First-principles data

When SrGaGe2 [P-3m1, trigonal] is calculated with r2SCAN, the states at the Fermi level per eV per atom of its element (Sr 4d) is 0.099, the states at the Fermi level per eV per atom of its element (Ga 4s) is 0.064, the states at the Fermi level per eV per atom of its element (Ga 4p) is 0.059, the states at the Fermi level per eV per atom of its element (Ge 4s) is 0.021 and the states at the Fermi level per eV per atom of its element (Ge 4p) is 0.11.
When TiNb3Al2C2 [P3m1] is calculated with r2SCAN, the permittivity at 633 nm (ε1) is 4.3 and the permittivity at 633 nm (ε2) is 16.
When dilanthanum trisulfide [Pnma, orthorhombic] is calculated with HSE06 + spin-orbit coupling, the undoped conductivity over relaxation time (a, 900 K) is 0.00019 ×10¹⁸ per Ω m s, the undoped conductivity over relaxation time (b, 900 K) is 0.00018 ×10¹⁸ per Ω m s and the undoped conductivity over relaxation time (c, 900 K) is 0.00018 ×10¹⁸ per Ω m s.
We ran r²SCAN+rVV10 with HSE06 band edges on Sb2Se3(100) covered by MgB7(010) and found that its valence offset (film less substrate) is 0.559 eV and its conduction offset (film less substrate) is 1.37 eV.